DFT results

Hf2N2S [P-3m1]
functional: r2SCAN shifted to the HSE06 gap
computed absorption threshold measured from the band-gap energy: 1.64 eV
lowest photon energy with direct absorption coefficient α_dir ≥ 10 μm⁻¹: 4.23 eV
direct contribution to the absorption coefficient at 589 nm: 0.00 per μm
ideal solar cell efficiency for a 0.5 μm thick absorber with direct absorption only: 0.8 %

InAl4Se7 [Pmn21]
functional: r2SCAN+rVV10 shifted to the HSE06 gap
computed absorption threshold measured from the band-gap energy: 0.06 eV
lowest photon energy with direct absorption coefficient α_dir ≥ 10 μm⁻¹: 2.32 eV
direct contribution to the absorption coefficient at 589 nm: 1.5 per μm
ideal solar cell efficiency for a 0.5 μm thick absorber with direct absorption only: 26.8 %

triclinic C12H14MnN4O14 [P-1]
functional: r2SCAN+U+rVV10 shifted to the HSE06 gap
computed absorption threshold measured from the band-gap energy: 0.02 eV
lowest photon energy with direct absorption coefficient α_dir ≥ 10 μm⁻¹: 1.62 eV
direct contribution to the absorption coefficient at 589 nm: 11 per μm
ideal solar cell efficiency for a 0.5 μm thick absorber with direct absorption only: 23.7 %

triclinic C10H5F3N4S [P-1]
functional: r2SCAN+rVV10 shifted to the HSE06 gap
computed absorption threshold measured from the band-gap energy: 0.09 eV
lowest photon energy with direct absorption coefficient α_dir ≥ 10 μm⁻¹: 3.50 eV
direct contribution to the absorption coefficient at 589 nm: 0.00 per μm
ideal solar cell efficiency for a 0.5 μm thick absorber with direct absorption only: 2.3 %

C18H12Cl4 [P21/c]
functional: r2SCAN+rVV10 shifted to the HSE06 gap
computed absorption threshold measured from the band-gap energy: 0.00 eV
lowest photon energy with direct absorption coefficient α_dir ≥ 10 μm⁻¹: 2.38 eV
direct contribution to the absorption coefficient at 589 nm: 0.00 per μm

Na2Mg2US6 [C2/m]
functional: r2SCAN shifted to the HSE06 gap
computed absorption threshold measured from the band-gap energy: 0.36 eV
lowest photon energy with direct absorption coefficient α_dir ≥ 10 μm⁻¹: 2.91 eV
direct contribution to the absorption coefficient at 589 nm: 0.00 per μm
ideal solar cell efficiency for a 0.5 μm thick absorber with direct absorption only: 9.4 %

monoclinic Na2CaZn2Se4 [C2/m]
functional: r2SCAN+rVV10 shifted to the HSE06 gap
computed absorption threshold measured from the band-gap energy: 0.22 eV
lowest photon energy with direct absorption coefficient α_dir ≥ 10 μm⁻¹: 4.02 eV
direct contribution to the absorption coefficient at 589 nm: 0.00 per μm
ideal solar cell efficiency for a 0.5 μm thick absorber with direct absorption only: 7.1 %

orthorhombic Ca2(O2)F5 [Cmmm]
functional: r2SCAN shifted to the HSE06 gap
computed absorption threshold measured from the band-gap energy: 0.05 eV
lowest photon energy with direct absorption coefficient α_dir ≥ 10 μm⁻¹: 1.95 eV

rhombohedral NaIn2PuI6 [R3]
functional: r2SCAN+rVV10 shifted to the HSE06 gap
computed absorption threshold measured from the band-gap energy: 0.19 eV
lowest photon energy with direct absorption coefficient α_dir ≥ 10 μm⁻¹: 4.29 eV
direct contribution to the absorption coefficient at 589 nm: 0.00 per μm
ideal solar cell efficiency for a 0.5 μm thick absorber with direct absorption only: 10.9 %

monoclinic Mg2VNi3Sb3 [Cc]
functional: r2SCAN shifted to the HSE06 gap
computed absorption threshold measured from the band-gap energy: 0.28 eV
lowest photon energy with direct absorption coefficient α_dir ≥ 10 μm⁻¹: 1.01 eV
direct contribution to the absorption coefficient at 589 nm: 64 per μm
ideal solar cell efficiency for a 0.5 μm thick absorber with direct absorption only: 16.0 %

tetragonal CuCmOTe [P4/nmm]
functional: r2SCAN shifted to the HSE06 gap
computed absorption threshold measured from the band-gap energy: 0.14 eV
lowest photon energy with direct absorption coefficient α_dir ≥ 10 μm⁻¹: 2.92 eV
direct contribution to the absorption coefficient at 589 nm: 0.00 per μm
ideal solar cell efficiency for a 0.5 μm thick absorber with direct absorption only: 14.3 %

rhombohedral HgAsP [R3m]
functional: r2SCAN+rVV10 shifted to the HSE06 gap
computed absorption threshold measured from the band-gap energy: 0.70 eV
lowest photon energy with direct absorption coefficient α_dir ≥ 10 μm⁻¹: 1.70 eV
direct contribution to the absorption coefficient at 589 nm: 45 per μm
ideal solar cell efficiency for a 0.5 μm thick absorber with direct absorption only: 13.0 %